Computed values

crystal & space group & theory & remark & result \\
\hline
Cs1 F3 Nb1 & Pm-3m, no. 221 & HSE06 & - & unit cell volume (Z = 1) 83.72 Å³; volume per atom 16.74 Å³ \\
CsPbI3 & P4/mbm & PET-MAD-S 1.6 (machine-learned potential) & - & cell volume 492.2 Å³; number of formula units Z 2 \\
Ag1 Al1 Se4 Ti1 & I-4, no. 82 & SCAN & - & cell volume V 366.3 Å³; number of atoms in the cell 14 \\
Ag8 In3 Y1 & P3m1, no. 156 & r2SCAN & - & volume of the conventional unit cell 240.4 Å³; number of atoms in the cell 12; volume per atom 20.03 Å³ \\
C3 Ge2 Si3 & Fmm2, no. 42 & LDA & - & cell volume V 418.3 Å³; number of formula units Z 4 \\
Al3 F11 H4 Rb6 & Pmm2, no. 25 & r2SCAN & - & volume of the unit cell 462.5 Å³; number of atoms in the cell 24 \\
Bi4 La2 Ni1 & P-4m2, no. 115 & r2SCAN & - & unit cell volume 208.2 Å³; number of atoms in the cell 7 \\
Fr4RbBr5 & Immm & PBEsol & - & conventional cell volume (Z = 2) 951.0 Å³; volume per atom 47.55 Å³ \\
Br2 Ho2 Pt1 & R-3m, no. 166 & rev-vdW-DF2 & - & conventional cell volume (hexagonal axes, 15 atoms) 409.3 Å³; volume per atom 27.29 Å³ \\
Ge1 Ni2 Y1 & P6_3/mmc, no. 194 & MACE-MPA-0 (machine-learned potential) & - & unit-cell volume (8 atoms) 132.8 Å³ \\
Al3 As1 In1 N3 & Pm, no. 6 & LDA & - & unit-cell volume (Z = 1) 110.3 Å³ \\
As1 Pr1 Te1 & Pnma, no. 62 & r2SCAN & - & conventional cell volume (12 atoms) 331.2 Å³ \\
Ni1 Pd2 Pt3 Sb6 & R-3, no. 148 & r2SCAN & - & unit-cell volume (hexagonal axes, Z = 3) 728.2 Å³ \\
Au1 Be2 & Fd-3m, no. 227 & r2SCAN & - & cell volume (24 atoms) 262.8 Å³ \\
rocksalt scandium(III) nitride & - & PBEsol & doubtful & cell volume (Z = 4) 88.99 Å³ \\
Pt2 Sc1 Zn4 & P4_2/mnm, no. 136 & r2SCAN & - & volume of the unit cell 222.9 Å³; number of atoms in the cell 14 \\
Ag1 Cs2 S4 V1 & Fddd, no. 70 & HSE06+D3 & - & unit cell volume 1862 Å³; number of atoms in the cell 64 \\
Ba1 Bi4 Mg4 S2 Sr3 & Amm2, no. 38 & SevenNet-l3i5 (machine-learned potential) & - & cell volume V 851.5 Å³; number of atoms in the cell 28 \\
Cd3 O6 Rh1 & R-3, no. 148 & r2SCAN & - & unit cell volume (hexagonal axes, 60 atoms) 790.8 Å³ \\
Bi2O2Se (bismuth oxyselenide) & I4/mmm, no. 139 & PET-OMAD-S (machine-learned potential) & - & cell volume V (10 atoms) 181.8 Å³ \\
RbPbI3 & Pnma & HSE06+D3 & - & unit cell volume (Z = 4) 813.0 Å³; volume per atom 40.65 Å³ \\
In5 S4 Si1 & I4/m, no. 87 & PET-OMAD-S (machine-learned potential) & - & unit cell volume 429.6 Å³; number of atoms in the cell 20 \\
C3 Ta1 Ti1 W1 & P3m1, no. 156 & MACE-MPA-0 (machine-learned potential) & - & unit-cell volume 63.31 Å³; number of formula units Z 1 \\
Ba5Sr4In4 & Cm & r2SCAN & - & conventional cell volume (26 atoms) 1146 Å³ \\
Sr2MgSb2 & Cmc21 & HSEsol & - & volume of the unit cell 662.6 Å³; number of atoms in the cell 20 \\
Cd1 Na2 Se2 & Ibam, no. 72 & r2SCAN+rVV10 & - & conventional cell volume (Z = 4) 512.6 Å³; volume per atom 25.63 Å³ \\
Al2 Ga2 Mn3 & C2/m, no. 12 & r2SCAN & - & volume of the unit cell 197.8 Å³; number of formula units Z 2; volume per atom 14.13 Å³ \\
Al1 As2 Ga3 Sb2 & Cm, no. 8 & PET-MAD-S 1.6 (machine-learned potential) & - & cell volume V 415.9 Å³; number of atoms in the cell 16 \\
Hf3 O8 Zr1 & I-42m, no. 121 & PBEsol & - & unit-cell volume 262.8 Å³; number of formula units Z 2 \\
Cl1 H3 Sn1 & Cmc2_1, no. 36 & HSE06+D3 & - & volume of the unit cell (Z = 4) 379.9 Å³ \\
As1 Ba1 Li1 & P-6m2, no. 187 & r2SCAN & - & volume of the unit cell 81.57 Å³; number of atoms in the cell 3; volume per atom 27.19 Å³ \\
H2 N6 Ti1 Zr6 & R3m, no. 160 & r2SCAN & - & unit cell volume (hexagonal axes, 45 atoms) 499.9 Å³ \\